Calculated properties

At the r2SCAN+rVV10 and r2SCAN level, Ba2 Hf1 Mg1 S5 (Cmc2₁, no. 36) shows an electron Fröhlich coupling constant of 2.47, a conduction-band polaron binding energy of 72 meV, a Frohlich coupling strength for holes of 3.40 and a hole-polaron binding energy Eb of 98 meV.

According to DFT (r2SCAN), Cl1 H1 Sr1 (P4/nmm, no. 129) has an electron Fröhlich coupling constant of 2.50, a conduction-band polaron binding energy of 123 meV, an electron effective mass including polaronic renormalisation of 0.91 m_e, a Frohlich coupling strength for holes of 10.9 and an average longitudinal optical (LO) phonon energy of 48 meV.

According to DFT (r2SCAN), O2 S1 Tm2 (P-3m1, no. 164) has an electron Fröhlich coupling constant of 1.69, a conduction-band polaron binding energy of 101 meV, an electron effective mass including polaronic renormalisation of 0.91 m_e, a Frohlich coupling strength for holes of 2.34 and a hole-polaron binding energy Eb of 142 meV.

At the DFT (r2SCAN) level, Al1 O3 Y1 (Cmcm, no. 63) shows an electron Fröhlich coupling constant of 2.40, a conduction-band polaron binding energy of 154 meV, an electron effective mass including polaronic renormalisation of 0.71 m_e, a Frohlich coupling strength for holes of 4.16, a hole-polaron binding energy Eb of 275 meV and an effective mass of the hole polaron of 3.7 m_e.